Calculated properties

Crystal & Space group & Method & Work of adhesion to MgO(001) (r2SCAN) [J/m2] & r2SCAN adhesion-to-cohesion ratio on the (001) surface of MgO \\
\hline
MoNi9Ga2 & P4/mmm & DFT-r2SCAN & 0.67 & 0.16 \\